Computed values

Na2InI3 (sodium indium iodide) (Immm); PBEsol; conventional cell volume (Z = 2): 426.5 Å³
Mn4GaSe4S4 (F-43m); r²SCAN+rVV10; conventional cell volume (Z = 4): 1022 Å³
IrCu3 (Pm-3m); PBEsol; conventional cell volume: 48.34 Å³; number of atoms in the cell: 4
rock-salt scandium phosphide (Fm-3m); SevenNet-0 (machine-learned potential); conventional cell volume (Z = 4): 150.7 Å³; volume per atom: 18.84 Å³
PbMoO5 (lead molybdenum oxide) (Amm2); PBEsol; conventional cell volume (14 atoms): 210.9 Å³
NiPtCu8 (P4/m); HSE06; conventional cell volume (Z = 1): 121.6 Å³
Rb2TlV2F7 (rubidium thallium vanadium fluoride) (I4/mmm); r²SCAN+U; conventional cell volume (Z = 2): 388.1 Å³; volume per atom: 16.17 Å³
Ga4NPAs2 (Amm2); GFN1-xTB (tight binding); conventional cell volume: 331.5 Å³; number of atoms in the cell: 16